FeLiSe₂ (space group R3m, #160) was studied in r²SCAN+rVV10, where its magnetic moment per formula unit equals 0.00 μB.

Co₅Y₂As₂ (space group P4/mmm, #123) was studied in HSEsol (remark: another spin order may be lower), where its magnetic moment per formula unit equals 5.74 μB.

Within HSE06 hybrid DFT, Ni₄Pd₃Mn (space group I4/mmm, #139) (remark: another spin order may be lower) is found to have a magnetic moment per formula unit of 8.43 μB.

InCuMn₂ (space group F4̄3m, #216) was studied in MVS, where its magnetic moment per formula unit equals 0.17 μB.